First-principles data

According to DFT-HSE06, an Y_{Hf}-Al_{Hf} pair in ferroelectric orthorhombic hafnium oxide (remark: the host may rearrange around Al_Hf–Y_Hf(+2); the host may rearrange around Al_Hf(+1); the host may rearrange around Y_Hf(+1)) has a pairing energy (energy released on pairing) for (Al_{Hf}–Y_{Hf})^{2+} formed from Al_{Hf}^{1+} + Y_{Hf}^{1+} of 1.40 eV.